Calculations on Bi$_4$Mg$_5$Sr (P$\bar{3}$m1, No. 164) with DFT-HSE06 (remark: without spin-orbit coupling) yield a calculated band gap of 0.59 eV.
With DFT-HSE06, we obtain for Ti$_2$SrO$_5$ (C2, No. 5) a calculated band gap of 3.55 eV.
Calculations on WCaN$_2$ (R3m, No. 160) with DFT-HSE06 yield a calculated band gap of 0.91 eV.
With DFT-HSE06, we obtain for Pb$_3$Te$_2$Br$_2$ (C2/m, No. 12) (+0.75% biaxial strain in the (001) plane) a calculated band gap of 1.60 eV.
With DFT-r2SCAN, we obtain for GaScN$_2$ (Cm, No. 8) (-1% uniaxial strain along [010]) a calculated band gap of 2.38 eV.
Calculations on palmierite-type Ba3Nb2O8 (R-3m) with DFT-HSE06 yield a calculated band gap of 6.14 eV.
Calculations on Pd$_4$CaO$_8$ (R$\bar{3}$m, No. 166) with PBEsol+DMFT yield a calculated band gap of 0.83 eV.
Calculations on OsYNaH$_6$ (F$\bar{4}$3m, No. 216) (at 4 GPa) with DD-RSH-CAM yield a calculated band gap of 5.09 eV.
With DFT-HSE06, we obtain for C20H20N6O8Zn (P-1) a calculated band gap of 3.85 eV.
With SCAN, we obtain for antifluorite disodium oxide a calculated band gap of 2.65 eV.
With DFT-HSE06, we obtain for CdNa$_2$SiO$_4$ (I$\bar{4}$, No. 82) a calculated band gap of 4.11 eV.
Calculations on OsKOBr$_4$ (C2/m, No. 12) (-0.8% uniaxial strain along [001]) with MS-PBEl yield a calculated band gap of 0.00 eV.
As measured, PtZr (Cmcm) has a band gap of 0 eV (a metal, no gap). Calculations on PtZr (Cmcm, No. 63) with DFT-PBEsol yield a calculated band gap of 0.00 eV.
Calculations on NiSr$_4$O$_6$ (R$\bar{3}$c, No. 167) with r2SCAN+U yield a calculated band gap of 1.77 eV.
Calculations on Sc2Pb (P63/mmc) (on the lattice of Sc2Sn) with HSE12+SOC yield a calculated band gap of 0.00 eV.
Calculations on Ga$_2$In$_2$PAs$_3$ (Cmm2, No. 35) with DFT-HSE06 yield a calculated band gap of 0.91 eV.